{"compound": "BaSr2F7", "space_group": "C2/m, no. 12", "method": "r2SCAN", "absolute energy difference between the majority- and minority-spin VBMs [eV]": 0.15}